DFT results

Calculations on the (011) face of CuLuO3 (Pna2_1) with r2SCAN+U (remark: may be polar) yield a surface energy of 0.98 J/m². With r²SCAN, we obtain for the (100) face of EuKNaNbO5 (P4/nmm) (outermost layer 2 O, subsurface KNaEuNbO) a surface energy of 0.87 J/m². Calculations on the (101) face of Cu3Se2Te (Imm2) with GGA-PBEsol yield a surface energy of 0.27 J/m². With GGA-PBEsol, we obtain for the (110) surface of HfZrC (Imma) a surface energy of 2.02 J/m².